DFT results

Calculations on dilute-limit K incorporation in KPd<sub>11</sub>Ag<sub>24</sub> (Cm, monoclinic) with r²SCAN (remark: with the K on Ag) yield a heat of solution of the dopant of 1.38 eV, a heat of solution of the dopant at saturation of 1.53 eV, a change of volume by one atom of the dopant of 11.2 Å³ and a binding energy of the dopant with a vacancy of 0.52 eV.